Simulation summary

| crystal | symmetry | system | method | result | expt. |
|---|---|---|---|---|---|
| PdTeS | P2<sub>1</sub> | start: r²SCAN | GW (G0W0 from r²SCAN) | calculated band gap 1.1 eV | - |
| Pd2GeSi | Pmc21 | (010) surface, 6.2 Å film | PBEsol | density of states within about 0.2 eV of the Fermi level 0.470 states/eV per atom | - |
| AuCu3-type ScIn<sub>3</sub> | - | - | optB88-vdW | density of states within about 0.2 eV of the Fermi level 0.490 states/eV per atom | - |
| Ti<sub>2</sub>CuAl | P4/mmm | - | MACE-MPA-0 (machine-learned potential) | shear modulus (Hill average) 51.51 GPa; Young's modulus (Hill average) 134.8 GPa; Poisson's ratio (Hill average) 0.308; longitudinal speed of sound in a polycrystal 6.031 km/s; transverse speed of sound in a polycrystal 3.174 km/s; elastic Debye temperature 427.3 K | - |
| Cs<sub>2</sub>Se (caesium selenide) | P4/nmm | - | HSE06 | calculated least direct gap 2.81 eV | - |
| zinc-blende cuprous chloride | F-43m | - | PBEsol | mean electron effective mass 0.20 m_e | electron mass 0.42 m_e (zinc blende) |
| PbVCSn | Pmm2 | external pressure of 10 GPa | PBEsol | calculated band gap 0.0 eV | - |
| WMo<sub>2</sub>Te<sub>6</sub> | P-6m2 | - | HSE06 | calculated band gap 1.3 eV | - |
| Cs<sub>2</sub>NiPdF<sub>6</sub> | P4/mmm | element: Pd | r²SCAN+U+V (U and V by linear response) | largest moment of an atom by r2SCAN+U+V 1.77 μB | - |
| SnMo3Te8 | Pm | - | rVV10 | mean distance from the Sn site to its 8 nearest neighbours 3.094 Å | - |
| NbO (niobium monoxide) | Pm-3m | - | anisotropic Eliashberg theory in PBEsol | superconducting temperature by anisotropic Eliashberg theory 1.9 K | superconducting temperature 1.25 K (NaCl type with ordered vacancies, broad transition) |
| layered α-lithium aluminum oxide | - | - | PBEsol | lowest optical phonon at the zone centre (negative if imaginary) 255.9 cm⁻¹; mean electronic relative permittivity 3.113; mean linear thermal expansion coefficient at 300 K 12.03 10⁻⁶/K; thermal expansion coefficient across the c axis at 300 K 9.508 10⁻⁶/K; thermal expansion coefficient along the c axis at 300 K 17.07 10⁻⁶/K; mean Grüneisen parameter at 300 K 1.472 | LiAlO2 (phase not stated): linear thermal expansion coefficient 12.42 10⁻⁶/K (298 to 1273 K), linear thermal expansion coefficient 12.4 10⁻⁶/K (298 to 1273 K); LiAlO2 (γ, P41212): linear thermal expansion coefficient 15 10⁻⁶/K (single crystal, along c) |